Simulation summary

Compound; Space group; Functional; Remark; Result
AgCu2AsO4; I-42m; r2SCAN+rVV10; -; cell volume V (Z = 2) 193.6 Å³
Hg2BeTe3; Cmc21; r2SCAN+rVV10; -; unit cell volume (Z = 4) 717.8 Å³
Pd3In; Pm-3m; LDA; -; "cell volume V 61.03 Å³; number of atoms in the cell 4"
TbNi2Si2; I4/mmm; r2SCAN; -; "unit cell volume 148.2 Å³; number of atoms in the cell 10; volume per atom 14.82 Å³"
MgHf3C4; Pm-3m; r2SCAN; -; "unit cell volume 99.56 Å³; number of atoms in the cell 8; volume per atom 12.45 Å³"
beta-SrBr2; Fm-3m; PW91; -; unit cell volume (12 atoms) 413.2 Å³
Ag3Te2; P-42_1m; r2SCAN; -; "unit cell volume (10 atoms) 262.4 Å³; volume per atom 26.24 Å³"
Ba2Bi6O8Se3; P-4m2; BEEF-vdW; -; unit cell volume (Z = 1) 434.2 Å³
GaAl2N3; Immm; CHGNet 0.3.0+D3(BJ) (machine-learned potential); -; "unit cell volume 104.2 Å³; number of formula units Z 2"
SnMgO2; P4mm; vdW-DF-C09; -; volume of the conventional unit cell (4 atoms) 67.35 Å³
SrLaRu; Cmcm; PBEsol; -; "cell volume (Z = 4) 366.2 Å³; volume per atom 30.51 Å³"
TlGaBi2; P-4m2; vdW-DF-cx; doubtful; "unit-cell volume (4 atoms) 116.0 Å³; volume per atom 28.99 Å³"
KBa2Sr2Ca2H5S4; Ccce; r2SCAN; -; "unit-cell volume 1478 Å³; number of atoms in the cell 64; volume per atom 23.09 Å³"
simple cubic germanium; -; PBE; -; unit-cell volume (1 atom) 19.92 Å³
Zr3TiSe8; R-3m; rVV10; -; "conventional cell volume (hexagonal axes, 36 atoms) 931.9 Å³; volume per atom 25.89 Å³"
orthorhombic zinc silicon nitride; -; revPBE+D3(BJ); -; "volume of the unit cell 164.0 Å³; number of atoms in the cell 16"